DFT results

We ran r²SCAN+D3(BJ) on VSeTe in P-3m1 and found that its cell volume (12 atoms) is 275.3 Å³.
We ran HISS on BaSrMg4In2Ga2 in Amm2 and found that its cell volume is 542.5 Å³ and its number of formula units Z is 2.
When hexagonal V<sub>2</sub>SeS in P-6m2 is calculated with DFT-PBE (remark: not the ground state), the volume of the unit cell is 64.53 Å³, the number of atoms in the cell is 4 and the volume per atom is 16.13 Å³.
We ran DFT-r2SCAN on InAlB2P4 in Pmm2 and found that its volume of the unit cell is 134.8 Å³ and its number of formula units Z is 1.
When tetragonal Al<sub>5</sub>Cu<sub>4</sub>Ru in P4/mmm is calculated with DFT-r2SCAN, the cell volume V (Z = 1) is 130.3 Å³ and the volume per atom is 13.03 Å³.
When cubic ScTe in Fm-3m is calculated with r²SCAN+rVV10, the conventional cell volume (8 atoms) is 201.2 Å³.
We ran SCAN on ScAlN2 in R-3m and found that its unit cell volume (hexagonal axes) is 117.7 Å³, its number of formula units Z is 3 and its volume per atom is 9.807 Å³.
When Ba6O5(OH)2 in P1 is calculated with DFT-r2SCAN, the volume of the conventional unit cell (15 atoms) is 277.7 Å³.
We ran DFT (LDA) on GaB2 in P6/mmm and found that its cell volume V is 27.29 Å³ and its number of atoms in the cell is 3.
When monoclinic Ti<sub>5</sub>LiN<sub>6</sub> in C2/m is calculated with DFT-r2SCAN, the unit-cell volume (24 atoms) is 223.0 Å³.
We ran DFT-PBE on tetragonal IrCu in P4/mmm and found that its cell volume (2 atoms) is 26.83 Å³.
We ran PBEsol+U on tetragonal HgLi<sub>6</sub>O<sub>4</sub> in P4<sub>2</sub>/nmc and found that its unit cell volume is 224.3 Å³, its number of atoms in the cell is 22 and its volume per atom is 10.20 Å³.